triclinic C<sub>14</sub>H<sub>14</sub>N<sub>4</sub>O<sub>6</sub> (P-1, no. 2) by r2SCAN+D3(BJ) => unit cell volume (Z = 1) 329.4 Å³, volume per atom 8.668 Å³
TaVN2 (Pmm2) by MACE-MPA-0 (machine-learned potential) => unit cell volume (Z = 1) 39.63 Å³, volume per atom 9.908 Å³
tetragonal Sb<sub>2</sub>P<sub>3</sub>N<sub>7</sub> (P-42<sub>1</sub>m, no. 113) by r2SCAN+rVV10 => unit cell volume 280.1 Å³, number of atoms in the cell 24, volume per atom 11.67 Å³
ScRuSb2 (P4/nmm) by r²SCAN => unit cell volume (8 atoms) 168.7 Å³
beta-Si<sub>3</sub>N<sub>4</sub> (P6<sub>3</sub>/m, no. 176) by non-SCC DFTB (tight binding) => unit cell volume (Z = 2) 146.5 Å³
tetragonal PaTh<sub>2</sub>SbO<sub>5</sub> (P4/nmm, no. 129) by r2SCAN+rVV10 => unit cell volume 290.2 Å³, number of formula units Z 2
tetragonal InNi<sub>2</sub>Pd (P4/mmm, no. 123) by HSE03 (remark: doubtful: it relaxed to a cell whose proportions differ from the given one's by over 8%) => unit cell volume 58.96 Å³, number of formula units Z 1, volume per atom 14.74 Å³
triclinic NaIBr<sub>3</sub> (P-1, no. 2) by r2SCAN+rVV10 => unit cell volume 324.7 Å³, number of atoms in the cell 10
hexagonal PdNiPt<sub>8</sub>La<sub>2</sub> (P-6m2, no. 187) by r2SCAN-L => unit cell volume 222.7 Å³, number of atoms in the cell 12, volume per atom 18.56 Å³
tetragonal BaTl<sub>4</sub>Te<sub>7</sub> (P4/mbm, no. 127) by r2SCAN+rVV10 => unit cell volume (24 atoms) 799.7 Å³, volume per atom 33.32 Å³
monoclinic AlGa<sub>2</sub>YN<sub>4</sub> (Pm, no. 6) by SevenNet-l3i5 (machine-learned potential) => unit cell volume 103.7 Å³, number of formula units Z 1
tetragonal Fe<sub>7</sub>Mn (I4/mmm, no. 139) by r²SCAN => unit cell volume 195.0 Å³, number of formula units Z 2
Mn2RuSn (I-4m2) by r²SCAN => unit cell volume (8 atoms) 123.4 Å³
TlScO2 (Pmmn) by optB86b-vdW => unit cell volume 131.5 Å³, number of formula units Z 2
rhombohedral ZnSnPb<sub>5</sub>S<sub>7</sub> (R3m, no. 160) by r²SCAN => unit cell volume (hexagonal axes) 1050 Å³, number of formula units Z 3
monoclinic BiAu<sub>7</sub>Cr (Cm, no. 8) by r²SCAN => unit cell volume 340.4 Å³, number of formula units Z 2